{"compound": "AgBi3O2(PO4)2", "space_group": "P1", "system": "interstitial Ag, in equilibrium with the phases into which the crystal would decompose", "method": "r²SCAN with HSE06 band edges", "formation energy with Fermi level at valence band top (charge +1) [eV]": 0.17, "formation energy with Fermi level at valence band top (charge 0) [eV]": 2.60, "formation energy with Fermi level at valence band top (charge -1) [eV]": 5.09}
{"compound": "NOP", "space_group": "C2", "method": "DFT (r2SCAN)", "volume [Å³ per atom]": 15.8}
{"compound": "As6Sc5Ti", "space_group": "C2/m", "method": "DFT (r2SCAN)", "band centre from the Fermi level (filled shells, As 4p) [eV]": -3.10}
{"compound": "(N2H6)(C2O2N8)", "space_group": "P-1", "method": "r²SCAN+rVV10", "bulk modulus [GPa]": 24}
{"compound": "Al2AsCa4Ge2P", "space_group": "Pm", "system": "fixed Sr4Al2Ge2AsP cell", "method": "r²SCANh", "theoretical band gap [eV]": 0.99}
{"compound": "Al2HfMn3", "space_group": "P4/mmm", "system": "shear strain of +3.6% between the [100] and [001] directions", "method": "DFT (LDA)", "net magnetic moment [μB per atom]": 0.89}
{"compound": "Ti6FeGa2", "space_group": "P-62m", "method": "DFT (r2SCAN)", "permittivity at 633 nm (ε1)": 4.7, "permittivity at 633 nm (ε2)": 20}
{"compound": "Pd5HgAs", "space_group": "P4/mmm", "method": "DFT (r2SCAN)", "elastic constant (C11) [GPa]": 201, "elastic constant (C12) [GPa]": 142, "elastic constant (C13) [GPa]": 126, "elastic constant (C33) [GPa]": 204, "elastic constant (C44) [GPa]": 52.5, "elastic constant (C66) [GPa]": 66.7}
{"compound": "H2O", "space_group": "Cmc21", "method": "r²SCAN+rVV10", "mean on site force constant (H) [N/m]": 245, "mean on site force constant (O) [N/m]": 530}
{"compound": "PdSc", "system": "(110) surface slab, t ≈ 9 Å, outermost Sc atoms replaced with Zr", "method": "hybrid DFT (HSE06)", "theoretical band gap [eV]": 0.00}
{"compound": "C3Si5", "space_group": "I-42m", "system": "ε = +3% along [001], all other strain components zero", "method": "Tersoff (force field)", "energy relative to the unstrained cell [meV/atom]": 8.775, "uniaxial stress, positive in tension [GPa]": 7.421}
{"compound": "Al5Ba4Mg3", "space_group": "P63/mmc", "method": "r²SCAN+rVV10", "bulk modulus [GPa]": 32}
{"compound": "Ti4Ru3Rh", "space_group": "Pmmm", "system": "99Ru Mössbauer spectrum", "method": "DFT (r2SCAN)", "mean isomer shift against Ru metal [mm/s]": 0.02}
{"compound": "CuMg3RhY3Zn", "space_group": "P-6", "method": "DFT (r2SCAN)", "resistivity rise at 300 K [% per K]": 0.35, "resistivity at 77 K [μΩ cm]": 8.4, "resistivity of 8nm wire along best of three axes at 300 K [μΩ cm]": 33, "current weighted mean free path at 300 K [nm]": 3.9, "Drude lifetime at 300 K [fs]": 8.3, "electronic thermal conductivity by Wiedemann Franz at 300 K [W/(m K)]": 16}
{"compound": "CsK2OCl", "space_group": "P4/mmm", "method": "hybrid DFT (HSE06)", "theoretical least direct gap [eV]": 1.74, "theoretical band gap with spin-orbit coupling [eV]": 1.74}
{"compound": "La2Rh3Ge", "space_group": "R-3m", "system": "-1.5% biaxial strain in the (0001) plane", "method": "LAK", "density of states within about 0.2 eV of the Fermi level [states/eV per atom]": 0.472}
{"compound": "Mg6Ir2Zn", "space_group": "P42/mnm", "method": "DFT (r2SCAN)", "plasma frequency [eV]": 3.84, "rms Fermi velocity [×10⁵ m/s]": 5.68, "resistivity times mean free path [×10⁻¹⁶ Ω m²]": 20.2, "lowest plasma frequency [eV]": 3.37, "highest plasma frequency [eV]": 4.64, "resistivity times mean free path along best axis [×10⁻¹⁶ Ω m²]": 14.6}
{"compound": "Fe3O8Te", "space_group": "P2", "system": "T/K = 600", "method": "r²SCAN+U", "median free path (heat carriers) [nm]": 19, "median speed (heat carriers) [km/s]": 3.7, "median lifetime (heat carriers) [ps]": 4.5}
{"compound": "O6RhTl3", "space_group": "R-3", "method": "DFT (r2SCAN)", "elastic constant (C11) [GPa]": 201, "elastic constant (C12) [GPa]": 92.2, "elastic constant (C13) [GPa]": 104, "elastic constant (C33) [GPa]": 175, "elastic constant (C44) [GPa]": 42.3, "elastic constant (C14) [GPa]": -2.5}
{"compound": "Ni2B", "space_group": "I4/mcm", "system": "at 1.5 GPa", "method": "hybrid DFT (HSE06)", "density of states within about 0.2 eV of the Fermi level [states/eV per atom]": 0.372}
{"compound": "Hg3SSe2", "space_group": "Cc", "method": "hybrid DFT (HSE06)", "volume [Å³ per atom]": 28.3}
{"compound": "Ir2La9Sn3", "space_group": "P-3m1", "method": "DFT (r2SCAN)", "formation energy [eV per atom]": -0.65}
{"compound": "BaCaMgPSb", "space_group": "Cmc21", "method": "r²SCAN + spin-orbit coupling", "remark": "The undoped crystal's own electrons and holes change the coefficient by 10 μV/K or more up to 10¹⁸ per cm³ at 900 K, and the second set's often at heavier doping and lower temperature too. Those values hang on the gap, and on giving electrons and holes the same relaxation time. r2SCAN usually makes a gap too narrow. HSE06 gives these bands a gap of 1.19 eV", "undoped Seebeck coefficient (a, 600 K) [μV/K]": -341, "undoped Seebeck coefficient (a, 900 K) [μV/K]": -247, "undoped Seebeck coefficient (b, 600 K) [μV/K]": -364, "undoped Seebeck coefficient (b, 900 K) [μV/K]": -220, "undoped Seebeck coefficient (c, 600 K) [μV/K]": 100, "undoped Seebeck coefficient (c, 900 K) [μV/K]": 55}
{"compound": "NiZr2S4", "space_group": "Cm", "method": "DFT (r2SCAN)", "rms displacement at 298 K (Ni, a) [Å]": 0.085, "rms displacement at 298 K (Ni, b) [Å]": 0.083, "rms displacement at 298 K (Ni, c) [Å]": 0.091, "rms displacement at 298 K (Zr, a) [Å]": 0.084, "rms displacement at 298 K (Zr, b) [Å]": 0.072, "rms displacement at 298 K (Zr, c) [Å]": 0.073}